DFT results

According to DFT-r2SCAN, Ba2CuSi3 (space group Fmmm) has an elastic stiffness constant C11 of 134 GPa, an elastic stiffness constant C12 of 27.7 GPa, an elastic stiffness constant C13 of 25.1 GPa, an elastic stiffness constant C22 of 106 GPa, an elastic stiffness constant C23 of 25.7 GPa and an elastic stiffness constant C33 of 134 GPa.
According to DFT-r2SCAN, PuOsB4 (space group Cmmm, orthorhombic) has an elastic stiffness constant C11 of 540 GPa, an elastic stiffness constant C12 of 95.5 GPa, an elastic stiffness constant C13 of 122 GPa, an elastic stiffness constant C22 of 525 GPa, an elastic stiffness constant C23 of 128 GPa and an elastic stiffness constant C33 of 447 GPa.
At the DFT-r2SCAN level, ordered Mg0.5Zn2.5Au2 (space group C2/m, monoclinic) shows an elastic stiffness constant C11 of 151 GPa, an elastic stiffness constant C12 of 117 GPa, an elastic stiffness constant C13 of 77.2 GPa, an elastic stiffness constant C22 of 175 GPa, an elastic stiffness constant C23 of 79.6 GPa and an elastic stiffness constant C33 of 132 GPa.
According to DFT-r2SCAN, LaY2Co6 (space group P6/mmm, hexagonal) has an elastic stiffness constant C11 of 181 GPa, an elastic stiffness constant C12 of 103 GPa, an elastic stiffness constant C13 of 47.1 GPa, an elastic stiffness constant C33 of 148 GPa and an elastic stiffness constant C44 of 41.0 GPa.
According to DFT-r2SCAN, Fe6Al5 (space group C2/m, monoclinic) has an elastic stiffness constant C11 of 260 GPa, an elastic stiffness constant C12 of 97.3 GPa, an elastic stiffness constant C13 of 80.1 GPa, an elastic stiffness constant C22 of 209 GPa, an elastic stiffness constant C23 of 96.0 GPa and an elastic stiffness constant C33 of 232 GPa.
At the DFT-r2SCAN level, Ag5Al3 (space group C2/m) shows an elastic stiffness constant C46 of 4.0 GPa.
At the DFT-r2SCAN level, PrTmS3 (space group P21/m, monoclinic) shows an elastic stiffness constant C46 of -3.1 GPa.
At the r2SCAN+rVV10 level, C7H3Cl2NO4 (space group P-1, triclinic) shows an elastic stiffness constant C44 of 12.0 GPa, an elastic stiffness constant C55 of 14.2 GPa, an elastic stiffness constant C66 of 6.5 GPa, an elastic stiffness constant C14 of -0.6 GPa, an elastic stiffness constant C15 of -3.7 GPa and an elastic stiffness constant C16 of -1.4 GPa.
According to DFT-r2SCAN, La2PdGe3 (space group Imm2, orthorhombic) has an elastic stiffness constant C44 of 37.6 GPa, an elastic stiffness constant C55 of 40.4 GPa and an elastic stiffness constant C66 of 45.6 GPa.
At the r2SCAN+rVV10 level, NH4InCl4 (space group I41/a, tetragonal) shows an elastic stiffness constant C11 of 23.5 GPa, an elastic stiffness constant C12 of 13.6 GPa, an elastic stiffness constant C13 of 12.4 GPa, an elastic stiffness constant C33 of 26.1 GPa, an elastic stiffness constant C44 of 6.5 GPa and an elastic stiffness constant C66 of 8.8 GPa.
At the DFT-r2SCAN level, Pd3Au2Zn4 (space group C2/m, monoclinic) shows an elastic stiffness constant C46 of -11.0 GPa.
At the r2SCAN+U level, Sr4CoMn2O9 (space group P1, triclinic) shows an elastic stiffness constant C45 of -1.1 GPa, an elastic stiffness constant C46 of 3.9 GPa and an elastic stiffness constant C56 of 1.4 GPa.
According to DFT-r2SCAN, GdBiO3 (space group R-3) has an elastic stiffness constant C15 of -5.8 GPa.
According to DFT-r2SCAN, Ca2Al3O5(OH)3 (space group Cmce, orthorhombic) has an elastic stiffness constant C11 of 180 GPa, an elastic stiffness constant C12 of 69.9 GPa, an elastic stiffness constant C13 of 67.3 GPa, an elastic stiffness constant C22 of 137 GPa, an elastic stiffness constant C23 of 63.2 GPa and an elastic stiffness constant C33 of 137 GPa.
According to r2SCAN+rVV10, C8H14O12Sr2 (space group P21/c) has an elastic stiffness constant C46 of -9.3 GPa.
According to DFT-r2SCAN, Sc2WRu3 (space group Cmmm, orthorhombic) has an elastic stiffness constant C44 of 93.3 GPa, an elastic stiffness constant C55 of 83.4 GPa and an elastic stiffness constant C66 of 120 GPa.
At the DFT-r2SCAN level, La2Co4Ge3Sb (space group P4mm, tetragonal) shows an elastic stiffness constant C11 of 193 GPa, an elastic stiffness constant C12 of 51.3 GPa, an elastic stiffness constant C13 of 70.9 GPa, an elastic stiffness constant C33 of 143 GPa, an elastic stiffness constant C44 of 71.5 GPa and an elastic stiffness constant C66 of 64.6 GPa.
At the r2SCAN+rVV10 level, CrTa2SeS5 (space group Cm, monoclinic) shows an elastic stiffness constant C46 of 2.8 GPa.
At the DFT-r2SCAN level, Sr3Pd3Ga (space group C2/m, monoclinic) shows an elastic stiffness constant C44 of 21.6 GPa, an elastic stiffness constant C55 of 24.0 GPa, an elastic stiffness constant C66 of 24.0 GPa, an elastic stiffness constant C15 of -3.5 GPa, an elastic stiffness constant C25 of 2.5 GPa and an elastic stiffness constant C35 of -3.7 GPa.
At the DFT-r2SCAN level, La3Pd2Pt7 (space group R-3m, rhombohedral) shows an elastic stiffness constant C11 of 255 GPa, an elastic stiffness constant C12 of 135 GPa, an elastic stiffness constant C13 of 107 GPa, an elastic stiffness constant C33 of 240 GPa, an elastic stiffness constant C44 of 40.5 GPa and an elastic stiffness constant C14 of 7.8 GPa.
At the r2SCAN+rVV10 level, BaAu2GeS4 (space group I222, orthorhombic) shows an elastic stiffness constant C44 of 5.4 GPa, an elastic stiffness constant C55 of 13.5 GPa and an elastic stiffness constant C66 of 17.2 GPa.
According to DFT-r2SCAN, Ni2SnP (space group Pnma, orthorhombic) has an elastic stiffness constant C11 of 174 GPa, an elastic stiffness constant C12 of 132 GPa, an elastic stiffness constant C13 of 99.9 GPa, an elastic stiffness constant C22 of 208 GPa, an elastic stiffness constant C23 of 98.1 GPa and an elastic stiffness constant C33 of 220 GPa.
According to DFT-r2SCAN, Rb2B12H12 (space group Fm-3) has an elastic stiffness constant C11 of 19.4 GPa, an elastic stiffness constant C12 of 8.4 GPa and an elastic stiffness constant C44 of 6.5 GPa.
At the r2SCAN+rVV10 level, La3AsPO (space group P21/m, monoclinic) shows an elastic stiffness constant C46 of 4.6 GPa.
According to DFT-r2SCAN, Ca2RuPtSn4 (space group Amm2, orthorhombic) has an elastic stiffness constant C11 of 109 GPa, an elastic stiffness constant C12 of 83.0 GPa, an elastic stiffness constant C13 of 45.3 GPa, an elastic stiffness constant C22 of 142 GPa, an elastic stiffness constant C23 of 44.3 GPa and an elastic stiffness constant C33 of 116 GPa.
At the DFT-r2SCAN level, Fe2CrSe4 (space group P-1) shows an elastic stiffness constant C44 of 37.2 GPa, an elastic stiffness constant C55 of 24.9 GPa, an elastic stiffness constant C66 of 32.7 GPa, an elastic stiffness constant C14 of 5.3 GPa, an elastic stiffness constant C15 of 16.3 GPa and an elastic stiffness constant C16 of -4.8 GPa.
At the r2SCAN and HSE06 level, Nd3MnAlS7 (space group P63, hexagonal) shows an elastic stiffness constant C11 of 112 GPa, an elastic stiffness constant C12 of 36.2 GPa, an elastic stiffness constant C13 of 49.2 GPa, an elastic stiffness constant C33 of 72.0 GPa and an elastic stiffness constant C44 of 40.1 GPa.
At the DFT-r2SCAN level, Hf4SiC2P (space group P-6m2, hexagonal) shows an elastic stiffness constant C11 of 320 GPa, an elastic stiffness constant C12 of 84.5 GPa, an elastic stiffness constant C13 of 115 GPa, an elastic stiffness constant C33 of 346 GPa and an elastic stiffness constant C44 of 146 GPa.
According to DFT-r2SCAN, IrS2 (space group Pnma, orthorhombic) has an elastic stiffness constant C11 of 219 GPa, an elastic stiffness constant C12 of 106 GPa, an elastic stiffness constant C13 of 66.4 GPa, an elastic stiffness constant C22 of 285 GPa, an elastic stiffness constant C23 of 64.0 GPa and an elastic stiffness constant C33 of 269 GPa.
At the DFT-r2SCAN level, Ag7Ga (space group Fm-3m, cubic) shows an elastic stiffness constant C11 of 124 GPa, an elastic stiffness constant C12 of 93.1 GPa and an elastic stiffness constant C44 of 45.0 GPa.
At the DFT-r2SCAN level, Fe2Co5 (space group P-1) shows an elastic stiffness constant C45 of 24.2 GPa, an elastic stiffness constant C46 of -34.5 GPa and an elastic stiffness constant C56 of 0.5 GPa.
At the DFT-r2SCAN level, Chevrel-phase NaMo6Se8 shows an elastic stiffness constant C11 of 54.1 GPa, an elastic stiffness constant C12 of 33.5 GPa, an elastic stiffness constant C13 of 28.7 GPa, an elastic stiffness constant C33 of 116 GPa, an elastic stiffness constant C44 of 25.4 GPa and an elastic stiffness constant C14 of 9.8 GPa.